- Cu₂TbAg₆K₅F₃₂ (space group No. 5): HSE06 hybrid DFT volume of the unit cell 1531 Å³, number of atoms in the cell 92
- ScAuO₂ (space group No. 194): r2SCAN+rVV10 volume of the unit cell 109.1 Å³, number of formula units Z 2, volume per atom 13.64 Å³
- AlGa₂Cu₃ (space group No. 123): SCAN volume of the unit cell 78.55 Å³, number of atoms in the cell 6, volume per atom 13.09 Å³
- Hg2Ga (space group P-62m): DFT (PBE) volume of the unit cell (Z = 3) 221.6 Å³
- Cr₂SrO₄ (space group No. 62): HSE06 hybrid DFT volume of the unit cell 304.1 Å³, number of formula units Z 4
- VTiSiC3 (space group P3m1): HISS volume of the unit cell (6 atoms) 67.86 Å³, volume per atom 11.31 Å³
- LiY2AuO2Te2 (space group P-4m2): DFT-LDA volume of the unit cell 149.2 Å³, number of formula units Z 1, volume per atom 18.65 Å³
- PbBiPO5 (space group P-1): r2SCAN+rVV10 volume of the unit cell 236.3 Å³, number of atoms in the cell 16
- MnLa₂ZnO₆ (space group No. 148): MACE-MPA-0+D3(BJ) (machine-learned potential) volume of the unit cell (hexagonal axes, 30 atoms) 360.6 Å³
- CdAg₂GeSe₃S (space group No. 8): DFT (PBEsol) volume of the unit cell 396.2 Å³, number of atoms in the cell 16
- SrCaZr2O6 (space group Cmmm): DFT (PBE) volume of the unit cell (20 atoms) 277.5 Å³, volume per atom 13.87 Å³
- Cr₈AlScCu₂S₁₆ (space group No. 115): r2SCAN meta-GGA volume of the unit cell (28 atoms) 501.2 Å³
- CoNiCuAl2 (space group P3m1): OFR2 volume of the unit cell 64.28 Å³, number of formula units Z 1
- MgZnO2 (space group P-4m2): DFT (PBEsol) volume of the unit cell 47.39 Å³, number of atoms in the cell 4
- Pd₅MnMg₄ (space group No. 123): SevenNet-l3i5 (machine-learned potential) (remark: not the ground state) volume of the unit cell (10 atoms) 159.6 Å³, volume per atom 15.96 Å³
- Sn₂SeTe (space group No. 166): DFT-LDA volume of the unit cell (hexagonal axes) 341.1 Å³, number of formula units Z 3